First-principles data

Ta3Mn8Si (P3m1) by r2SCAN meta-GGA → Ta 5d electron count per atom (filled states) 4.1, tantalum 5d band centre (filled states only, Fermi level at zero) -2.49 eV, Mn 3d electron count per atom (filled states) 5.8, manganese 3d band centre (filled states only, Fermi level at zero) -2.63 eV, Si 3p electron count per atom (filled states) 3.1, silicon 3p band centre (filled states only, Fermi level at zero) -4.34 eV
La2Cu2In (Cmmm) by r2SCAN meta-GGA → La 5d electron count per atom (filled states) 2.3, lanthanum 5d band centre (filled states only, Fermi level at zero) -1.99 eV, La 4f electron count per atom (filled states) 0.2, lanthanum 4f band centre (filled states only, Fermi level at zero) -1.44 eV, Cu 3d electron count per atom (filled states) 9.7, copper 3d band centre (filled states only, Fermi level at zero) -3.24 eV
Ba2MgPt3Sn4 (P-4m2) by r2SCAN meta-GGA → Sn 5p electron count per atom (filled states) 3.1, tin 5p band centre (filled states only, Fermi level at zero) -2.65 eV
HfTiBiAs (P-6m2) by r2SCAN meta-GGA → Bi 6p electron count per atom (filled states) 3.6, bismuth 6p band centre (filled states only, Fermi level at zero) -2.94 eV, As 4s electron count per atom (filled states) 1.5, arsenic 4s band centre (filled states only, Fermi level at zero) -12.07 eV, As 4p electron count per atom (filled states) 3.8, arsenic 4p band centre (filled states only, Fermi level at zero) -4.17 eV
C3H4N9O3Rb (P-1) by r²SCAN+rVV10 → Rb 4p electron count per atom (filled states) 6.0, occupied Rb 4p band center relative to the valence band maximum -7.78 eV, C 2p electron count per atom (filled states) 2.4, occupied C 2p band center relative to the valence band maximum -5.20 eV, O 2p electron count per atom (filled states) 4.6, occupied O 2p band center relative to the valence band maximum -3.00 eV
BaMnB2O5 (P21/c) by r²SCAN+U → Ba 5p electron count per atom (filled states) 5.9, occupied Ba 5p band center relative to the valence band maximum -11.70 eV, Mn 3d electron count per atom (filled states) 5.2, occupied Mn 3d band center relative to the valence band maximum -2.57 eV, B 2p electron count per atom (filled states) 1.1, occupied B 2p band center relative to the valence band maximum -5.89 eV
Na3GaNp3S8 (R-3m) by r2SCAN meta-GGA → S 3p electron count per atom (filled states) 4.7, sulfur 3p band centre (filled states only, Fermi level at zero) -2.95 eV
TiPtIn2 (Cmcm) by r2SCAN meta-GGA → Ti 3d electron count per atom (filled states) 2.8, titanium 3d band centre (filled states only, Fermi level at zero) -1.82 eV, Pt 5d electron count per atom (filled states) 9.0, platinum 5d band centre (filled states only, Fermi level at zero) -4.00 eV, In 5s electron count per atom (filled states) 1.1, indium 5s band centre (filled states only, Fermi level at zero) -6.30 eV